Calculated properties

crystal	space group	functional	remark	result
SiO2	#141	rigid-ion Morse (force field)	doubtful: it relaxed to a cell whose proportions differ from the given one's by over 8%	volume of the conventional unit cell (12 atoms) 107.6 Å³
YScGaN3	P3m1	PET-OMat-S (machine-learned potential)	-	unit cell volume (6 atoms) 71.95 Å³
Tl3PBr6	Fm-3m	SevenNet-0 (machine-learned potential)	-	unit cell volume (40 atoms) 1436 Å³
Cs2Te	Fm-3m	DFT-PBEsol	-	unit-cell volume (Z = 4) 681.3 Å³; volume per atom 56.78 Å³